Simulation summary

SnSiO4 (P63) | TASK | electron band mass: 0.70 m_e
K2NaCsI4 (P2/m) | MS-PBEl | electron band mass: 0.39 m_e
BeRb4AsP (R3m), at the lattice parameters of Cs4BeAsP | GGA-PBEsol | electron band mass: 0.26 m_e
MgP2 (I4122) | GGA-PBEsol | electron band mass: 0.19 m_e
BaB2SiSe6 (P1) | HLE17 (remark: doubtful) | electron band mass: 1.16 m_e
V2NbAg2S6 (P-1) | r2SCAN meta-GGA | electron band mass: 2.50 m_e
Pa2RbBr8 (P-1) | r²SCAN+rVV10 | electron band mass: 2.70 m_e
C5FeS5 (C2/c), at a pressure of 4 GPa | HSE12 | electron band mass: 3.29 m_e